Computed values

compound, symmetry, functional, result
trigonal IrFeBa2O6, "P-3m1, No. 164", r2SCAN+U, theoretical band gap 0.00 eV
Al2SiTe6, C2/c, r2SCAN + spin-orbit coupling, r2SCAN gap with SOC 1.42 eV